Ba2Sr3(BO3)3Br (C222_1) by DFT (r2SCAN) -> total magnetic moment per formula unit 0.00 μB
B-gadolinium sesquioxide by DFT (r2SCAN) (remark: other calculations of this phase find no net moment) -> total magnetic moment per formula unit 14.0 μB